DFT results

formula	space group	system	measured	functional	remark	result
SrZn2MoN4	Pmn21	-	-	PET-MAD, harmonic, at constant volume, on a structure that the potential relaxed and DFT didn't	-	harmonic heat capacity at 298 K by a learned potential 153.6 J/(mol K)
Ra3PaO6	R-3	-	-	r²SCAN	-	energy above hull 44 meV/atom; cohesive energy 5.79 eV/atom; states at Fermi level 0.45 per eV per atom; unenhanced Sommerfeld coefficient 10.6 mJ/(mol K²); density 7.58 g/cm³; formation energy with spin-orbit coupling -3.043 eV/atom
Hf2PdTe6	R-3	-	-	PBEsol+DMFT	-	electronic heat capacity coefficient γ 7.875 mJ/(mol K²)
Al2Se2S	Imm2	-	-	r2SCAN+rVV10	-	vibrational entropy (50 K) 15.0 J/(mol K); vibrational entropy (100 K) 46.5 J/(mol K); vibrational entropy (200 K) 101.5 J/(mol K); vibrational entropy (298 K) 142.5 J/(mol K); vibrational entropy (600 K) 223.5 J/(mol K); vibrational entropy (1000 K) 285.5 J/(mol K)
amorphous In73Al13Sn8Ga6 oxide	-	-	-	r2SCAN+rVV10	a learned potential made the glass	vibrational entropy at 300 K 2.53 k_B per atom; zero-point energy 65.2 meV/atom
CuInSe2	P3m1	-	CuInSe2 (I-42d): cohesive energy = 3.239 eV per atom (heat of atomization); CuInSe2 (chalcopyrite, I-42d): density = 5.77 g/cm³	r2SCAN+rVV10	-	energy above hull 67 meV/atom; cohesive energy 3.52 eV/atom; states at Fermi level 0.11 per eV per atom; unenhanced Sommerfeld coefficient 1.00 mJ/(mol K²); density 5.76 g/cm³
Sc3Pt2In	P4/mmm	-	-	r²SCAN	-	energy above hull 39 meV/atom; cohesive energy 5.36 eV/atom; states at Fermi level 0.56 per eV per atom; unenhanced Sommerfeld coefficient 7.92 mJ/(mol K²); density 9.14 g/cm³; formation energy with spin-orbit coupling -1.036 eV/atom
La3Mn2Si2N3	I4/mmm	-	-	r²SCAN	-	energy above hull 18 meV/atom; cohesive energy 5.33 eV/atom; states at Fermi level 0.18 per eV per atom; unenhanced Sommerfeld coefficient 4.1 mJ/(mol K²); density 6.22 g/cm³
Fe5Al6	Immm	+1% isotropic strain within the (010) plane	-	PBEsol+DMFT	-	electronic heat capacity coefficient γ 110.1 mJ/(mol K²)
Ni12CuGe3	P4/mmm	-	-	r²SCAN	-	energy above hull 27 meV/atom; cohesive energy 4.62 eV/atom; states at Fermi level 0.77 per eV per atom; unenhanced Sommerfeld coefficient 29.1 mJ/(mol K²); density 9.33 g/cm³
Pd3Au	I4/mmm	-0.75% isotropic strain within the (100) plane	-	PBEsol+DMFT	-	electronic heat capacity coefficient γ 16.640 mJ/(mol K²)
LuInSi2O7	C2	-	-	PET-OMAD-S (machine-learned potential)	-	mean linear thermal expansion coefficient at 300 K -0.838 10⁻⁶/K; mean Grüneisen parameter at 300 K -0.150; heat capacity at constant pressure at 300 K 192.7 J/(mol K); entropy at 298.15 K 199.0 J/(mol K)
Sm6Co2In	Immm	-	-	r²SCAN	-	states at Fermi level 0.70 per eV per atom; unenhanced Sommerfeld coefficient 14.85 mJ/(mol K²); density 7.80 g/cm³; net moment without 4f moments 0.00 μB per formula unit
CaAs2O6	P-31m	-	-	PET-OMAD-S (machine-learned potential)	-	lowest optical phonon at the zone centre (negative if imaginary) 178.4 cm⁻¹; mean linear thermal expansion coefficient at 300 K 6.987 10⁻⁶/K; mean Grüneisen parameter at 300 K 0.914; heat capacity at constant pressure at 300 K 160.56 J/(mol K); entropy at 298.15 K 146.34 J/(mol K)
Tm2SiO5	P21/c	-	-	r²SCAN	-	vibrational entropy (50 K) 10.4 J/(mol K); vibrational entropy (100 K) 39.2 J/(mol K); vibrational entropy (200 K) 99.2 J/(mol K); vibrational entropy (298 K) 150.4 J/(mol K); vibrational entropy (600 K) 264.8 J/(mol K); vibrational entropy (1000 K) 360.0 J/(mol K)
RuRh3	Pm-3m	-	-	PET-OMAD-S (machine-learned potential)	-	mean linear thermal expansion coefficient at 300 K 8.327 10⁻⁶/K; mean Grüneisen parameter at 300 K 2.479; heat capacity at constant pressure at 300 K 95.52 J/(mol K); entropy at 298.15 K 119.96 J/(mol K)